First-principles data

DFT (PBEsol) gives monoclinic Cd5 S8 Zn3 in Pm a unit cell volume of 361.0 Å³, a number of formula units Z of 1 and a volume per atom of 22.56 Å³. r²SCAN+D3(BJ)-ATM gives rhombohedral As1 S1 Sc2 in R-3m a unit-cell volume (hexagonal axes) of 226.5 Å³, a number of atoms in the cell of 12 and a volume per atom of 18.87 Å³. SevenNet-l3i5 (machine-learned potential) predicts that tetragonal Ag2 As1 Li1 O4 in I-42m has a unit cell volume of 222.8 Å³ and a number of formula units Z of 2. PET-MAD-S 1.6 (machine-learned potential) gives trigonal Cl2 N1 Na4 P1 in P3m1 a conventional cell volume (Z = 1) of 165.6 Å³. rSCAN gives tetragonal lanthanum tantalate (LaTaO4) in P-4m2 a volume of the unit cell of 75.02 Å³, a number of formula units Z of 1 and a volume per atom of 12.50 Å³. DFT (PBEsol) predicts that tetragonal Al1 In1 N4 Sc2 in P4mm has a conventional cell volume of 87.74 Å³ and a number of formula units Z of 1. DFT (r2SCAN) gives tetragonal Lu1 Mg3 Y2 in P4/mmm a cell volume V of 162.4 Å³ and a number of atoms in the cell of 6. DFT (PBE) predicts that orthorhombic Lu2 Mn3 Si6 in Cmmm has a unit-cell volume (22 atoms) of 352.7 Å³. DFT (r2SCAN) predicts that Cs3Pb2F9 in P-3m1 has a volume of the unit cell of 313.2 Å³ and a number of atoms in the cell of 14. DFT (r2SCAN) gives Na2RhH5 in Pnma a cell volume of 323.5 Å³ and a number of atoms in the cell of 32. PET-OMat-S (machine-learned potential) gives tetragonal Cs2 I6 Pb1 Sn1 in P4/mmm a cell volume V of 511.2 Å³ and a number of formula units Z of 1. SevenNet-0 (machine-learned potential) predicts that cubic B1 F4 In1 S1 in F-43m has a cell volume of 383.9 Å³, a number of formula units Z of 4 and a volume per atom of 13.71 Å³. rev-vdW-DF2 gives rock salt strontium oxide a unit-cell volume of 140.2 Å³ and a number of atoms in the cell of 8. SG4 predicts that orthorhombic Al4 Co1 Pt2 Rh1 in Cmmm has a conventional cell volume (Z = 2) of 212.7 Å³ and a volume per atom of 13.29 Å³. DFT (r2SCAN) predicts that rhombohedral Ac2 Ag1 K1 Se4 in R-3m has a conventional cell volume (hexagonal axes) of 759.1 Å³ and a number of formula units Z of 3. DFT (r2SCAN) gives Fe7Pt in Im-3m a volume of the conventional unit cell (16 atoms) of 197.4 Å³ and a volume per atom of 12.34 Å³. DFT (r2SCAN) predicts that rhombohedral Au1 K4 Rb1 Sb2 in R-3m has a unit cell volume (hexagonal axes, Z = 3) of 897.6 Å³. DFT (PBEsol) gives rhombohedral C4 Hf1 Mo1 Zr2 in R3m a unit cell volume (hexagonal axes, 24 atoms) of 284.7 Å³. DFT-LDA predicts that orthorhombic Ca3 F2 Si1 in Cmcm has a volume of the conventional unit cell (Z = 4) of 491.4 Å³. DFT (r2SCAN) gives triclinic Hg2 Se1 Te3 Zn2 in P1 a cell volume of 243.5 Å³ and a number of formula units Z of 1. r²SCAN+rVV10 gives orthorhombic Pt3 Rb2 Se4 in Fmmm a unit-cell volume of 960.5 Å³ and a number of formula units Z of 4. DFT (r2SCAN) predicts that tetragonal Co1 La2 Ni3 Si4 in P-4m2 has a cell volume (10 atoms) of 163.0 Å³ and a volume per atom of 16.30 Å³. PET-MAD-S 1.6 (machine-learned potential) gives V5MnSi2 in P-4m2 a volume of the conventional unit cell (Z = 1) of 99.23 Å³. DFT (PBEsol) predicts that LuNi2 Laves phase has a unit cell volume of 337.8 Å³ and a number of atoms in the cell of 24.